Computed values

In4Sc4LuY3O2 (Amm2, no. 38) by r²SCAN -> cell volume (Z = 2) 623.1 Å³
AlSc2YN4 (I4/mmm, no. 139) by r2SCAN+D3(BJ) -> cell volume V 183.7 Å³, number of formula units Z 2
CdMg2 (Fm-3m, no. 225) by r²SCAN -> cell volume 301.1 Å³, number of formula units Z 4, volume per atom 25.09 Å³
PtZr2Ge (P21/m, no. 11) by GGA-PBEsol -> unit cell volume 151.2 Å³, number of atoms in the cell 8
Pb2Ag2Sr (P4/nmm, no. 129) by HSE -> unit cell volume (Z = 2) 280.1 Å³, volume per atom 28.01 Å³
Si2CN4 (Aea2, no. 41) by r2SCAN+rVV10 -> volume of the unit cell (28 atoms) 366.5 Å³
AuRbKBr3I (Pm, no. 6) by HSE -> cell volume V 274.0 Å³, number of formula units Z 1
In2AlP3 (P3m1) by r²SCAN -> unit-cell volume 143.3 Å³, number of formula units Z 1
In2NP (R3m) by LDA -> volume of the conventional unit cell (hexagonal axes, 12 atoms) 235.0 Å³
lanthanum cuprate (Fmmm, no. 69) by GGA-PBEsol -> unit cell volume (28 atoms) 392.9 Å³, volume per atom 14.03 Å³
Pd5NiV2 (I4/mmm, no. 139) by r²SCAN (remark: doubtful) -> unit cell volume 225.2 Å³, number of formula units Z 2
tungsten disulphide (P31m, no. 157) by GGA-PBE -> cell volume V (9 atoms) 193.2 Å³
KCN (Pmmn) by TM -> cell volume (6 atoms) 130.8 Å³, volume per atom 21.81 Å³
GaNiTb (P-62m, no. 189) by GGA-PBE -> unit cell volume 163.1 Å³, number of atoms in the cell 9, volume per atom 18.12 Å³
AlAgP2S6 (P-31c, no. 163) by r2SCAN+rVV10 -> cell volume V 406.0 Å³, number of atoms in the cell 20, volume per atom 20.30 Å³
Sc2O3 (P-3m1) by r²SCAN -> unit cell volume 54.95 Å³, number of formula units Z 1
NiCo2Fe (P4/mmm, no. 123) by r²SCAN -> volume of the unit cell 43.77 Å³, number of formula units Z 1
Li2H2SeO5 (P21, no. 4) by GGA-PBEsol -> unit cell volume (20 atoms) 224.8 Å³
Mn2Co2N (P4/mmm) by PET-OMat-S (machine-learned potential) -> unit-cell volume 53.30 Å³, number of formula units Z 1, volume per atom 10.66 Å³
aluminum monotelluride (R-3m, no. 166) by r2SCAN+D3(BJ) -> unit-cell volume (hexagonal axes) 375.9 Å³, number of formula units Z 6
PbScSbBr2 (P-6m2, no. 187) by r2SCAN+rVV10 -> volume of the unit cell 217.9 Å³, number of atoms in the cell 5, volume per atom 43.57 Å³
K3SmAs2S8 (C2/c) by r2SCAN+D4 -> volume of the unit cell (56 atoms) 1532 Å³
Pb3MgS2Se2 (R-3m, no. 166) by PET-OMAD-S (machine-learned potential) -> conventional cell volume (hexagonal axes, 24 atoms) 595.3 Å³, volume per atom 24.80 Å³
Zn2MgSe2Te (Imm2, no. 44) by r²SCAN -> conventional cell volume 310.6 Å³, number of atoms in the cell 12
Pb3Ge5 (C222, no. 21) by PET-MAD-S 1.6 (machine-learned potential) -> volume of the unit cell 385.7 Å³, number of formula units Z 2
VHfTi2Ge2 (P-4m2, no. 115) by HSE -> unit cell volume (Z = 1) 99.61 Å³
famatinite-type In0.25Ga0.75P (I-42m, no. 121) by PET-MAD-S 1.6 (machine-learned potential) -> unit cell volume (16 atoms) 344.1 Å³
DyHBr2 (P63/mmc, no. 194) by r2SCAN+D3(BJ) -> conventional cell volume (Z = 2) 175.7 Å³, volume per atom 21.96 Å³
SnCo2CaO6 (R32, no. 155) by PET-OMat-S (machine-learned potential) -> volume of the unit cell (hexagonal axes) 309.5 Å³, number of formula units Z 3, volume per atom 10.32 Å³
BaSrHf2O6 (P4/mmm) by GGA-PBEsol -> unit cell volume 139.9 Å³, number of formula units Z 1, volume per atom 13.99 Å³
chalcopyrite zinc tin arsenide by HSEsol -> volume of the unit cell 395.8 Å³, number of atoms in the cell 16
AlBN2 (Cmm2, no. 35) by rev-vdW-DF2 -> unit-cell volume 93.88 Å³, number of atoms in the cell 8